DFT results

With a learned potential, quasi-harmonic to first order, on a structure that the potential relaxed and DFT didn't, we obtain for Ca$_{3}$Mg$_{4}$Ir$_{3}$ in Im-3m an α$_{L}$ (directional avg., 300 K, ML potential) of 11.4 ppm/K, an average linear CTE (300–1000 K, MLIP) of 12.0 ppm/K, a MLIP-predicted mode-averaged Gruneisen parameter at T = 300 K of 1.18, a thermal pressure coefficient αK_T at 300 K (MLIP) of 2.04 MPa/K, an a-axis CTE at 300 K (MLIP) of 11.4 ppm/K and a coefficient of thermal expansion in the b direction at 300 K calculated with a machine learning interatomic potential of 11.4 ppm/K. Calculations on NaLi$_{2}$In in Fm-3m with a learned potential, quasi-harmonic to first order, on a structure that the potential relaxed and DFT didn't yield an α$_{L}$ (directional avg., 300 K, ML potential) of 34.7 ppm/K, a MLIP-predicted mode-averaged Gruneisen parameter at T = 300 K of 1.41, a thermal pressure coefficient αK_T at 300 K (MLIP) of 2.53 MPa/K, an a-axis CTE at 300 K (MLIP) of 34.7 ppm/K, a coefficient of thermal expansion in the b direction at 300 K calculated with a machine learning interatomic potential of 34.7 ppm/K and a linear thermal expansion coefficient α$_{c}$ at 300 K calculated with a machine learning interatomic potential of 34.7 ppm/K. Calculations on PaRe$_{2}$ in I4$_{1}$/amd with PET-OMat, quasi-harmonic to first order (on a structure that the potential relaxed and DFT didn't) yield an α$_{L}$ (directional avg., 300 K, ML potential) of 3.6 ppm/K, a MLIP-predicted mode-averaged Gruneisen parameter at T = 300 K of 1.10, an a-axis CTE at 300 K (MLIP) of -16.7 ppm/K, a coefficient of thermal expansion in the b direction at 300 K calculated with a machine learning interatomic potential of -16.7 ppm/K and a linear thermal expansion coefficient α$_{c}$ at 300 K calculated with a machine learning interatomic potential of 44.3 ppm/K. Calculations on NaZr$_{3}$N$_{4}$ in Pm-3m with a learned potential, quasi-harmonic to first order, on a structure that the potential relaxed and DFT didn't yield an α$_{L}$ (directional avg., 300 K, ML potential) of 8.3 ppm/K, an average linear CTE (300–1000 K, MLIP) of 9.5 ppm/K, a MLIP-predicted mode-averaged Gruneisen parameter at T = 300 K of 2.12, a thermal pressure coefficient αK_T at 300 K (MLIP) of 5.77 MPa/K, an a-axis CTE at 300 K (MLIP) of 8.3 ppm/K and a coefficient of thermal expansion in the b direction at 300 K calculated with a machine learning interatomic potential of 8.3 ppm/K. Calculations on Sc$_{2}$Nb$_{3}$Sn$_{3}$B in P6$_{3}$/mcm with a learned potential, quasi-harmonic to first order, on a structure that the potential relaxed and DFT didn't yield an α$_{L}$ (directional avg., 300 K, ML potential) of 11.7 ppm/K, a MLIP-predicted mode-averaged Gruneisen parameter at T = 300 K of 1.99, a thermal pressure coefficient αK_T at 300 K (MLIP) of 4.10 MPa/K, an a-axis CTE at 300 K (MLIP) of 5.9 ppm/K, a coefficient of thermal expansion in the b direction at 300 K calculated with a machine learning interatomic potential of 5.9 ppm/K and a linear thermal expansion coefficient α$_{c}$ at 300 K calculated with a machine learning interatomic potential of 23.1 ppm/K. Calculations on Cu$_{3}$Ge$_{4}$As$_{7}$ in R3 with a learned potential, quasi-harmonic to first order, on a structure that the potential relaxed and DFT didn't yield an α$_{L}$ (directional avg., 300 K, ML potential) of 6.4 ppm/K, an average linear CTE (300–1000 K, MLIP) of 6.9 ppm/K, a MLIP-predicted mode-averaged Gruneisen parameter at T = 300 K of 0.80, a thermal pressure coefficient αK_T at 300 K (MLIP) of 1.45 MPa/K, an a-axis CTE at 300 K (MLIP) of 5.9 ppm/K and a coefficient of thermal expansion in the b direction at 300 K calculated with a machine learning interatomic potential of 5.9 ppm/K. Calculations on Li$_{4}$UO$_{5}$ in I4/m with PET-OMat, quasi-harmonic to first order, on a structure that the potential relaxed and DFT didn't yield an α$_{L}$ (directional avg., 300 K, ML potential) of 24.4 ppm/K, an a-axis CTE at 300 K (MLIP) of 32.3 ppm/K, a coefficient of thermal expansion in the b direction at 300 K calculated with a machine learning interatomic potential of 32.3 ppm/K and a linear thermal expansion coefficient α$_{c}$ at 300 K calculated with a machine learning interatomic potential of 8.5 ppm/K. With PET-OMat, quasi-harmonic to first order, on a structure that the potential relaxed and DFT didn't, we obtain for TbLuW$_{2}$C$_{3}$ in Cm an α$_{L}$ (directional avg., 300 K, ML potential) of 5.5 ppm/K, an average linear CTE (300–1000 K, MLIP) of 6.3 ppm/K, a MLIP-predicted mode-averaged Gruneisen parameter at T = 300 K of 1.18 and a thermal pressure coefficient αK_T at 300 K (MLIP) of 2.69 MPa/K. Calculations on YRuSi$_{3}$ in I4mm with PET-OMat, quasi-harmonic to first order (on a structure that the potential relaxed and DFT didn't) yield an α$_{L}$ (directional avg., 300 K, ML potential) of 10.5 ppm/K, an average linear CTE (300–1000 K, MLIP) of 11.3 ppm/K, a MLIP-predicted mode-averaged Gruneisen parameter at T = 300 K of 1.72, an a-axis CTE at 300 K (MLIP) of 11.5 ppm/K, a coefficient of thermal expansion in the b direction at 300 K calculated with a machine learning interatomic potential of 11.5 ppm/K and a linear thermal expansion coefficient α$_{c}$ at 300 K calculated with a machine learning interatomic potential of 8.5 ppm/K. With a learned potential, quasi-harmonic to first order, on a structure that the potential relaxed and DFT didn't, we obtain for fluorite CaF$_{2}$ an α$_{L}$ (directional avg., 300 K, ML potential) of 17.7 ppm/K, an average linear CTE (300–1000 K, MLIP) of 19.5 ppm/K, a MLIP-predicted mode-averaged Gruneisen parameter at T = 300 K of 1.72, a thermal pressure coefficient αK_T at 300 K (MLIP) of 4.60 MPa/K, an a-axis CTE at 300 K (MLIP) of 17.7 ppm/K and a coefficient of thermal expansion in the b direction at 300 K calculated with a machine learning interatomic potential of 17.7 ppm/K. Experiment gives it a linear thermal expansion coefficient of 18.9 10⁻⁶/K (fluorite), a Grüneisen parameter of 1.723 (fluorite, 273.15 K) and a linear thermal expansion coefficient of 19.5 10⁻⁶/K. Calculations on RhAs$_{3}$ in Im-3 with a learned potential, quasi-harmonic to first order, on a structure that the potential relaxed and DFT didn't yield an α$_{L}$ (directional avg., 300 K, ML potential) of 5.9 ppm/K, an average linear CTE (300–1000 K, MLIP) of 6.4 ppm/K, a MLIP-predicted mode-averaged Gruneisen parameter at T = 300 K of 1.19, a thermal pressure coefficient αK_T at 300 K (MLIP) of 2.40 MPa/K, an a-axis CTE at 300 K (MLIP) of 5.9 ppm/K and a coefficient of thermal expansion in the b direction at 300 K calculated with a machine learning interatomic potential of 5.9 ppm/K. With a learned potential, quasi-harmonic to first order, on a structure that the potential relaxed and DFT didn't, we obtain for Li$_{3}$BiTe$_{3}$ in R-3 an α$_{L}$ (directional avg., 300 K, ML potential) of 19.9 ppm/K, a MLIP-predicted mode-averaged Gruneisen parameter at T = 300 K of 1.18, a thermal pressure coefficient αK_T at 300 K (MLIP) of 1.60 MPa/K, an a-axis CTE at 300 K (MLIP) of 27.6 ppm/K, a coefficient of thermal expansion in the b direction at 300 K calculated with a machine learning interatomic potential of 27.6 ppm/K and a linear thermal expansion coefficient α$_{c}$ at 300 K calculated with a machine learning interatomic potential of 4.5 ppm/K. Calculations on NiCo$_{2}$TeO$_{6}$ in R-3 with PET-OMat, quasi-harmonic to first order, on a structure that the potential relaxed and DFT didn't yield an α$_{L}$ (directional avg., 300 K, ML potential) of 7.8 ppm/K, an average linear CTE (300–1000 K, MLIP) of 9.4 ppm/K, a MLIP-predicted mode-averaged Gruneisen parameter at T = 300 K of 0.87, a thermal pressure coefficient αK_T at 300 K (MLIP) of 2.48 MPa/K, an a-axis CTE at 300 K (MLIP) of 8.2 ppm/K and a coefficient of thermal expansion in the b direction at 300 K calculated with a machine learning interatomic potential of 8.2 ppm/K. Calculations on huebnerite MnWO4 with a learned potential, quasi-harmonic to first order, on a structure that the potential relaxed and DFT didn't yield an α$_{L}$ (directional avg., 300 K, ML potential) of 7.0 ppm/K, an average linear CTE (300–1000 K, MLIP) of 8.1 ppm/K, a MLIP-predicted mode-averaged Gruneisen parameter at T = 300 K of 1.09 and a thermal pressure coefficient αK_T at 300 K (MLIP) of 2.92 MPa/K. When it is measured, the linear thermal expansion coefficient is 7.7 10⁻⁶/K. Calculations on skutterudite BaRu$_{4}$Sb$_{12}$ with a learned potential, quasi-harmonic to first order, on a structure that the potential relaxed and DFT didn't yield an α$_{L}$ (directional avg., 300 K, ML potential) of 8.6 ppm/K, an average linear CTE (300–1000 K, MLIP) of 8.9 ppm/K, a MLIP-predicted mode-averaged Gruneisen parameter at T = 300 K of 1.60, a thermal pressure coefficient αK_T at 300 K (MLIP) of 2.68 MPa/K, an a-axis CTE at 300 K (MLIP) of 8.6 ppm/K and a coefficient of thermal expansion in the b direction at 300 K calculated with a machine learning interatomic potential of 8.6 ppm/K. With PET-OMat, quasi-harmonic to first order (on a structure that the potential relaxed and DFT didn't), we obtain for CaHo$_{3}$C in Pm-3m an α$_{L}$ (directional avg., 300 K, ML potential) of 17.9 ppm/K, an average linear CTE (300–1000 K, MLIP) of 18.6 ppm/K, a MLIP-predicted mode-averaged Gruneisen parameter at T = 300 K of 1.84, an a-axis CTE at 300 K (MLIP) of 17.9 ppm/K, a coefficient of thermal expansion in the b direction at 300 K calculated with a machine learning interatomic potential of 17.9 ppm/K and a linear thermal expansion coefficient α$_{c}$ at 300 K calculated with a machine learning interatomic potential of 17.9 ppm/K.